DFT results

Crystal  Space group  Theory  Remark  Result
AlPS4  No. 16  r2SCAN and r2SCAN+rVV10  signs depend on the cell's orientation  electronic contribution to the Pockels coefficient r52 0.21 pm/V; electronic contribution to the Pockels coefficient r41 0.20 pm/V; electronic contribution to the Pockels coefficient r63 0.19 pm/V
AlN  R3m  DFT (r2SCAN)  signs depend on the cell's orientation  electronic contribution to the Pockels coefficient r22 -0.01 pm/V